Compound, Symmetry, System, Theory, Result
NiRh3Zn4, P4/mmm, -, r²SCAN, (ρλ)_max (worst transport axis) 16.2 ×10⁻¹⁶ Ω m²
Zn2VIO7, Pc, -, r²SCAN, electric field gradient V_zz at V 2.28 ×10²¹ V/m²; η_Q(V) 0.48; absolute value of eQV_zz/h at the vanadium nucleus 2.86 MHz; max. NQR freq. (V) 0.599 MHz; electric field gradient V_zz at I -54.3 ×10²¹ V/m²; η_Q(I) 0.07
FeO9Sr3Tc2, P-3m1, -, HSE06, max. abs. magnetic moment per Fe atom (within atomic spheres) 3.99 μ_B; max. abs. magnetic moment per Tc atom (within atomic spheres) 1.28 μ_B
In3Mg2Rh2, C2/m, -, r²SCAN, shear modulus 29.6 GPa; elastic modulus 79.3 GPa; Poisson's ratio (μ) 0.34; volumetric mass density 7.24 g/cm³; modulus of hydrostatic compression 78.4 GPa; universal anisotropy index (5G_V/G_R + K_V/K_R − 6) 1.6
As3CsHg2Mg2, Pmmm, -, PBEsol, heat of formation -0.38 eV/atom
Cl8Fe2SnTl, P1, -, r²SCAN+U+rVV10, electric field gradient V_zz at Tl -4.52 ×10²¹ V/m²; η_Q(Tl) 0.83; electric field gradient V_zz at Sn -13.1 ×10²¹ V/m²; η_Q(Sn) 0.56
CN3Ti4, Pm-3m, isolated Ru solute atom, LDA, Ru solution energy E_sol 2.64 eV; heat of solution of ruthenium at its solubility limit 2.64 eV; relaxation volume of the Ru solute 0.2 Å^3
Hg3Te7Zn4, R3m, "(0001) biaxial strain, ε = -1.5%", PBEsol, mean atomic volume 30.1 Å^3/atom
C22H16Cl2CuN8O8, P-1, -, HSE06, theoretical E_g (direct) 3.31 eV
Mn2Sc2O7, Fd-3m, -, r²SCAN+U, absolute difference between majority- and minority-spin VBM energies 0.05 eV; spin splitting between the conduction band edges 1.06 eV
InHfNbO6, P-31c, -, r²SCAN + SOC, spin splitting ΔE_VB 0.00 meV; valence-band linear Rashba/Dresselhaus spin-splitting coefficient 0.00 eV Å; spin splitting Δ_CB 0.00 meV; linear spin-splitting coefficient of the conduction band 0.00 eV Å
H6IrLa, R-3m, -, vdW-DF-cx, directionally averaged hole effective mass (harmonic mean) 0.424 m_e; polycrystalline shear modulus in the Voigt-Reuss-Hill approximation 50.40 GPa; modulus of elasticity (Hill average) 124.1 GPa; stiffness matrix element C11 156.8 GPa; stiffness matrix element C12 40.83 GPa